According to r²SCAN+U shifted to the HSE06 gap, orthorhombic Ba2MnTaO6 in Pnma has a direct-transition absorption onset at α = 1 × 10⁴ cm⁻¹ of 3.02 eV, a computed excess of the optical onset over the energy gap of 0.27 eV, a direct-transition absorption onset at α = 10 × 10⁴ cm⁻¹ of 3.11 eV, a direct-transition absorption coefficient α(589 nm) of 0.00 per μm and a theoretical maximum power conversion efficiency of a 0.5 μm thick solar cell from direct absorption of 3.9 %. According to hybrid DFT (HSE06), orthorhombic LaTl2Bi2 in Cmcm has a computed Eg of 0.00 eV. At the r²SCAN+U level, cubic BaW4O12 in Im-3m shows a reflectance (λ = 450 nm) of 10 %, a reflectance (λ = 550 nm) of 2 %, a reflectance (λ = 633 nm) of 22 % and a reflectance (λ = 650 nm) of 46 %. According to DFT (r2SCAN), monoclinic Mg2Zr2(TeO6)(BO3)2 in C2 has a magnetic moment of 0.00 μB per atom. At the r²SCAN with spin–orbit coupling level, holes in orthorhombic HgCd2O3 in Imm2 (remark: The undoped crystal's own electrons and holes change the coefficient by 10 μV/K or more up to 10²⁰ per cm³ at 300 K, up to 10²⁰ at 600 K and up to 10²¹ at 900 K, and the second set's often at heavier doping and lower temperature too. Those values, of which some even have their sign reversed, hang on the gap, and on giving electrons and holes the same relaxation time. r2SCAN usually makes a gap too narrow. HSE06 gives these bands a gap of 0.29 eV) shows a maximum S²σ/τ at 300 K of 15 ×10¹⁰ W/(m K² s), a maximum S²σ/τ at 600 K of 39 ×10¹⁰ W/(m K² s) and a maximum S²σ/τ at 900 K of 50 ×10¹⁰ W/(m K² s). According to r²SCAN+rVV10, a-HfTiZnOx (Hf:Ti:Zn = 67:27:6) (remark: a learned potential made the glass; this method failed its lab check; its conductivities tend to be low) has an Allen-Feldman thermal conductivity at 100 K of 0.399 W m⁻¹ K⁻¹, an Allen-Feldman thermal conductivity at 150 K of 0.560 W m⁻¹ K⁻¹, an Allen-Feldman thermal conductivity at 200 K of 0.684 W m⁻¹ K⁻¹, an Allen-Feldman thermal conductivity at 250 K of 0.776 W m⁻¹ K⁻¹, an Allen-Feldman thermal conductivity at 400 K of 0.928 W m⁻¹ K⁻¹ and an Allen-Feldman thermal conductivity at 500 K of 0.976 W m⁻¹ K⁻¹. At the DFT (r2SCAN) level, monoclinic K2LiPO4 in C2/m shows a me* of 0.53 m₀. At the r²SCAN+rVV10 level, rhombohedral SmSI(0001) on a cubic BAs(111)B substrate shows an ideal work of separation (W_sep) of 0.173 J/m² and a shortest interatomic distance across the interface of 3.75 Å.